* Sn2SiS4 in P21/c, no. 14: r2SCAN+rVV10 CB effective mass me* at 20° from the a* direction 0.26 m0, electron effective mass along b 0.56 m0, electron effective mass me* at 20° from c 4.5 m0
* siliceous ferrierite (SiO2) in Immm: DFT (r2SCAN) electron effective mass along b 0.60 m0, a-axis electron effective mass 0.60 m0, electron mass parallel to the c-axis 0.79 m0 [expt.: SiO2 (amorphous): electron mass = 0.5 m_e (film, tunnelling effective mass, thermally grown thin oxide, Fowler-Nordheim tunnelling)]
* PaCaO2N in I4/mcm, no. 140: DFT (r2SCAN) electron mass m* in the basal (ab) plane 2.6 m0, electron mass parallel to the c-axis 9.3 m0
* TlSr2CoO5 in Cmc21: r2SCAN+U electron effective mass along b 0.45 m0, a-axis electron effective mass 0.61 m0, electron mass parallel to the c-axis 0.99 m0
* Mg2SrCs3H9 in P-3m1, no. 164: DFT (r2SCAN) electron mass m* in the basal (ab) plane 0.38 m0, electron mass parallel to the c-axis 0.40 m0
* GeVTe6 in C2/m, no. 12: r2SCAN+rVV10 electron effective mass along b 0.33 m0, electron effective mass me* at 13° from c 0.38 m0, CB effective mass me* at 13° from the a* direction 1.5 m0
* Ni(NO3)2·6H2O in P-1, no. 2: r2SCAN+U+rVV10 CB effective mass me* at 12° from the a* direction 6.8 m0, me* at 3° from b 9.2 m0
* CeSe4Br6 in P-1, no. 2: r2SCAN+rVV10 electron effective mass me* at 6° from c 5.1 m0, me* at 3° from b 13 m0